tetragonal Cd₂HgZnS₄ in #115 by GAM -> formation energy from the elements -0.42 eV atom⁻¹